optB88-vdW run on ordered Sn0.5Ge0.5Se0.5Te0.5 in P21/m, #11 finished: volume = 29.1 Å³ per atom
HSE06 run on C4H12N12Na2O6 in C2/m finished: calculated smallest valence-to-conduction band separation at the same k-point = 3.34 eV, calculated band-gap energy (incl. SOC) = 3.34 eV